Simulation summary

formula, space group, case, method, result
tetragonal In1 Sn7, "I-42m, No. 121", -, GFN1-xTB (tight binding), lowest optical phonon at the zone centre (negative if imaginary) -62.89 cm⁻¹
LaZrN2, R-3m, -, GGA-PBEsol, lowest optical phonon at the zone centre (negative if imaginary) 123.4 cm⁻¹; resistivity from phonons at 300 K (in the basal plane) 15.57 μΩ cm; resistivity from phonons at 300 K (along c) 17.02 μΩ cm; electron-phonon coupling constant λ 0.452; electrons' mean free path at 300 K 8.396 nm
tetragonal Ag1 Ga2 Zr1, "P4/mmm, No. 123", -, HSE, lowest optical phonon at the zone centre (negative if imaginary) 93.50 cm⁻¹
tetragonal Al2 Nb1 Pt1, "P4/mmm, No. 123", -0.75% [001] uniaxial strain, SevenNet-l3i5 (machine-learned potential), lowest optical phonon at the zone centre (negative if imaginary) 97.96 cm⁻¹
tetragonal Mo1 N1 Zr1, "P4/nmm, No. 129", -, r²SCAN, lowest optical phonon at the zone centre (negative if imaginary) 137.6 cm⁻¹
orthorhombic Pd1 Pt1 Rh1 Zr1, "Pmmm, No. 47", -, HSE, lowest optical phonon at the zone centre (negative if imaginary) 127.0 cm⁻¹
Cr7Ir, I4/mmm, -, PET-OMat-S (machine-learned potential), lowest optical phonon at the zone centre (negative if imaginary) 112.8 cm⁻¹
trigonal Eu1 La1 Pt2 Zn2, "P-3m1, No. 164", -, r²SCAN, lowest optical phonon at the zone centre (negative if imaginary) 59.01 cm⁻¹
tetragonal Pd5 Sn7, "I4mm, No. 107", -, GGA-PBEsol, lowest optical phonon at the zone centre (negative if imaginary) 56.18 cm⁻¹
rhombohedral Cd3 Hg2 S2 Te3, "R3m, No. 160", -, Stillinger-Weber (force field), lowest optical phonon at the zone centre (negative if imaginary) 27.82 cm⁻¹
tetragonal Cu3 Zr5, "P4/mmm, No. 123", -, EAM (force field), lowest optical phonon at the zone centre (negative if imaginary) 61.64 cm⁻¹
orthorhombic Cu1 Ni1 Rh1 Zr1, "Pmmm, No. 47", -, MACE-MPA-0 (machine-learned potential), lowest optical phonon at the zone centre (negative if imaginary) 134.0 cm⁻¹